Within r²SCAN with HSE06 band edges, In replacing Zn in ZnSeO3 (#62) (growth conditions giving the lowest defect formation energy) (remark: further charges may be stable) is found to have a formation energy for E_F in the middle of the band gap of 1.08 eV.